We ran PBEsol+DMFT on AlB2-type niobium diboride (NbB2) (P6/mmm, #191) and found that its γ is 2.634 mJ/(mol K²). In the lab, it shows a Sommerfeld coefficient of 2.331 mJ/(mol K²). We ran r2SCAN on SrSi6N8 (Imm2) and found that its lattice vibrational entropy at 50 K is 12 J/(mol K), its lattice vibrational entropy at 100 K is 40 J/(mol K), its lattice vibrational entropy at 200 K is 112 J/(mol K), its lattice vibrational entropy at 298 K is 184 J/(mol K), its lattice vibrational entropy at 600 K is 374 J/(mol K) and its lattice vibrational entropy at 1000 K is 544 J/(mol K). We ran r²SCAN, quasi-harmonic to first order, at constant pressure, with the electrons' part, if any on PdPo (P6₃/mmc, #194) and found that its heat capacity at constant pressure at room temperature (r2SCAN) is 51.2 J/(mol K). When SrPdPtIn (R3m) is calculated with r2SCAN, the convex hull distance ΔE_hull is 62 meV atom⁻¹, the E_coh per atom is 4.25 eV per atom, the N(E_F) is 0.42 per eV per atom, the bare Sommerfeld coefficient is 4.00 mJ/(mol K²), the volumetric mass density is 8.73 g/cm³ and the formation energy E_f calculated with spin–orbit coupling (SOC) is -0.731 eV per atom. We ran r2SCAN on bismuth oxytelluride (Bi₂O₂Te) (I4/mmm, #139) and found that its lattice vibrational entropy at 50 K is 36.5 J/(mol K), its lattice vibrational entropy at 100 K is 81.0 J/(mol K), its lattice vibrational entropy at 200 K is 144.0 J/(mol K), its lattice vibrational entropy at 298 K is 188.0 J/(mol K), its lattice vibrational entropy at 600 K is 271.0 J/(mol K) and its lattice vibrational entropy at 1000 K is 333.5 J/(mol K). We ran r2SCAN on Ir3InB (R-3m) and found that its convex hull distance ΔE_hull is 31 meV atom⁻¹, its E_coh per atom is 6.20 eV per atom, its N(E_F) is 0.53 per eV per atom, its bare Sommerfeld coefficient is 6.30 mJ/(mol K²), its volumetric mass density is 16.15 g/cm³ and its formation energy E_f calculated with spin–orbit coupling (SOC) is -0.186 eV per atom. We ran PBEsol+DMFT on CuAl₃Co₆W₂ (I4mm, #107) and found that its γ is 21.29 mJ/(mol K²). When a-ZrNiCu (atomic ratio Zr:Ni:Cu = 62:21:17) is calculated with r2SCAN (remark: a learned potential made the glass), the vibrational contribution to the entropy at room temperature is 4.55 k_B per atom and the zero-point vibrational energy (ZPVE) is 26.0 meV atom⁻¹. We ran r²SCAN+rVV10 on P2Te (C2/m) and found that its convex hull distance ΔE_hull is 95 meV atom⁻¹, its E_coh per atom is 3.10 eV per atom, its N(E_F) is 0.32 per eV per atom, its bare Sommerfeld coefficient is 2.25 mJ/(mol K²), its volumetric mass density is 4.39 g/cm³ and its formation energy E_f calculated with spin–orbit coupling (SOC) is 0.094 eV per atom. When AlNi₃Ge (P1̄, #2) is calculated with r2SCAN, the convex hull distance ΔE_hull is 83 meV atom⁻¹, the E_coh per atom is 4.63 eV per atom, the N(E_F) is 0.32 per eV per atom, the bare Sommerfeld coefficient is 3.80 mJ/(mol K²) and the volumetric mass density is 7.84 g/cm³. When Sr3Nb4O8Te (P21/m) is calculated with r²SCAN, harmonic, at constant volume, the isochoric heat capacity at 298 K from r2SCAN harmonic lattice dynamics is 317 J/(mol K). When Rh₃Y₄Si (Pmm2, #25) is calculated with r2SCAN, the convex hull distance ΔE_hull is 60 meV atom⁻¹, the E_coh per atom is 5.53 eV per atom, the N(E_F) is 0.52 per eV per atom, the bare Sommerfeld coefficient is 9.76 mJ/(mol K²) and the volumetric mass density is 6.67 g/cm³. We ran r2SCAN on TaEuBa₂O₆ (R3̄, #148) and found that its heat capacity at 50 K and constant volume is 59 J/(mol K), its heat capacity at 100 K and constant volume is 120 J/(mol K), its heat capacity at 200 K and constant volume is 183 J/(mol K), its heat capacity at 298 K and constant volume is 211 J/(mol K), its heat capacity at 600 K and constant volume is 238 J/(mol K) and its heat capacity at 1000 K and constant volume is 245 J/(mol K). We ran r2SCAN on Ba5Ga2Sn5 (C2/m) and found that its convex hull distance ΔE_hull is 97 meV atom⁻¹, its E_coh per atom is 3.34 eV per atom, its N(E_F) is 0.37 per eV per atom, its bare Sommerfeld coefficient is 10.4 mJ/(mol K²), its volumetric mass density is 5.42 g/cm³ and its formation energy E_f calculated with spin–orbit coupling (SOC) is -0.666 eV per atom. When AuPd₂Zr (I4/mmm, #139) is calculated with PBEsol+DMFT, the γ is 3.132 mJ/(mol K²). We ran r2SCAN on Co₄Fe₅ (I4/mmm, #139) and found that its convex hull distance ΔE_hull is 53 meV atom⁻¹, its E_coh per atom is 4.85 eV per atom, its N(E_F) is 0.43 per eV per atom, its bare Sommerfeld coefficient is 9.18 mJ/(mol K²) and its volumetric mass density is 8.33 g/cm³.